We ran G₀W₀@r²SCAN on Ta2ThO7 [C2/m] and found that its G0W0 Fermi surface complexity factor for electrons is 3.7, its G₀W₀ conduction-band effective mass in the light-mass direction is 0.35 m0, its assured Nv*K* for electrons from one-shot GW is 3.1 and its assured m*_DOS,e (G₀W₀) is 1.77 m0.